Simulation summary

According to DFT (PBEsol), trigonal MgO6Zn5 (P3m1) has a lowest zone-centre optic mode frequency (negative when imaginary) of 51.21 cm⁻¹, a directionally averaged lattice thermal conductivity κL at 300 K of 30.21 W m-1 K-1, a κL (⊥ c, 300 K) of 34.84 W m-1 K-1 and a κl,avg (300 K, no isotope scattering) of 32.77 W m-1 K-1. At the AK13 level, triclinic Cd2Mn2SSe3 (P1) (+1.2% uniaxial strain along [001]) shows a computed band gap Eg of 2.8 eV. According to r2SCAN meta-GGA, tetragonal AlPd2Zr2 (P4/mbm) has a mean ε2 over 800–2500 nm (interband only, no Drude term) of 37. At the r2SCAN with HSE06 band edges level, a Ge_Si center in orthorhombic B3Si (Imma) (site 8i at 0.23 0.25 0.56, in the growth that favours it most) shows a defect formation enthalpy with the Fermi energy at midgap of 0.06 eV.